DFT results

PtCoTe4 (P2/m, #10) by r2SCAN+rVV10 -> unscreened free-electron (Drude) plasma energy 4.01 eV, minimum unscreened plasma energy over polarizations 3.13 eV, lowest plasmon frequency 18.84 eV, solar absorptance of an opaque sample 44 %, T_lum (film thickness 10 nm) 20 %, bandwidth of hyperbolic dispersion 0.00 eV
La3Rh2C2N3 (I4/mmm, #139) by r2SCAN -> unscreened free-electron (Drude) plasma energy 3.73 eV, minimum unscreened plasma energy over polarizations 2.91 eV, lowest plasmon frequency 13.39 eV, interband threshold energy Eib 0.34 eV, solar absorptance of an opaque sample 61 %, T_lum (film thickness 10 nm) 46 %